2H-NbLiS2 / DFT (r2SCAN) / field gradient Vzz (Li): -0.049 ×10²¹ V/m² / field gradient's asymmetry (Li): 0.00 / quadrupole coupling size (Li): 0.047 MHz / highest NQR line (Li): 0.024 MHz / field gradient Vzz (Nb): -3.13 ×10²¹ V/m² / field gradient's asymmetry (Nb): 0.00
TaS4 [#124] / DFT (r2SCAN) / volume: 19 Å³/atom
Pu2C3-type yttrium sesquicarbide, conduction electrons / r²SCAN + SOC (remark: The undoped crystal's own electrons and holes change the coefficient by 10 μV/K or more up to 10²¹ per cm³ at 300 K, up to 10²¹ at 600 K and up to 10²¹ at 900 K, and the second set's often at heavier doping and lower temperature too. Those values hang on the overlap, and on giving electrons and holes the same relaxation time. r2SCAN can close a real gap. HSE06 gives these bands no gap) / Seebeck coefficient at 300 K (doping 1e+18 per cm³): -16 μV/K / Seebeck coefficient at 300 K (doping 1e+19 per cm³): -16 μV/K / Seebeck coefficient at 300 K (doping 1e+20 per cm³): -19 μV/K / Seebeck coefficient at 300 K (doping 1e+21 per cm³): -30 μV/K
RuNiNb2 [#51], 4/4 superlattice / DFT-LDA / density of states within about 0.4 eV of the Fermi level: 1.033 states/eV per atom
Cs3As5O9 [P31m], holes / r²SCAN + SOC / Seebeck coefficient at 600 K (doping 1e+18 per cm³): 765 μV/K / Seebeck coefficient at 600 K (doping 1e+19 per cm³): 566 μV/K / Seebeck coefficient at 600 K (doping 1e+20 per cm³): 368 μV/K / Seebeck coefficient at 600 K (doping 1e+21 per cm³): 166 μV/K
trigonal SiO2 (10-10) deposited on TiO2 (110) [P42/mnm], lattice match 3 / r²SCAN+rVV10 / shortest distance across: 1.62 Å
CaSiO3 [Cmcm] / hybrid DFT (HSE06) / elastic Debye temperature: 940.8 K; vs expt.: CaSiO3 (wollastonite, P-1): Debye temperature 594 K (from elastic constants)
AlLiSi2O6 [#15], N_O center, 8f site at (0.11, 0.42, 0.14), most favorable growth conditions for the defect / r²SCAN with HSE06 band edges (remark: further charges may be stable) / formation energy with Fermi level at valence band top (charge 0): 2.63 eV / formation energy with Fermi level at valence band top (charge -1): 5.46 eV